Calculated properties

tetragonal FePtNi₆ (P4/mmm, tetragonal)
functional: EAM (force field)
unit-cell volume (Z = 1): 89.48 Å³

orthorhombic BaSn (Cmcm, orthorhombic)
functional: r²SCAN
unit-cell volume (Z = 4): 319.7 Å³
volume per atom: 39.96 Å³

orthorhombic LiTlNpSe₃ (Cmcm, orthorhombic)
functional: r2SCAN+rVV10
unit-cell volume (24 atoms): 633.4 Å³

antifluorite Mg₂Ge (Fm3̄m, cubic)
functional: BEEF-vdW
unit-cell volume: 266.8 Å³
number of atoms in the cell: 12